{"formula": "hexagonal intermetallic CaCu4Ga", "sg": "P-6m2", "xc": "DFT-PBE", "cell volume (6 atoms) [Å³]": 95.34, "volume per atom [Å³]": 15.89}
{"formula": "triclinic C14H20MnN2O10", "sg": "P-1", "xc": "r2SCAN+rVV10", "cell volume [Å³]": 408.9, "number of formula units Z": 1}
{"formula": "monoclinic rubidium sodium titanium oxide RbNaTiO3", "sg": "C2/c", "xc": "LDA+U", "cell volume (24 atoms) [Å³]": 343.0}
{"formula": "UPd2Ge2", "sg": "I4/mmm", "xc": "MACE-MPA-0 (machine-learned potential)", "cell volume [Å³]": 184.1, "number of formula units Z": 2, "volume per atom [Å³]": 18.41}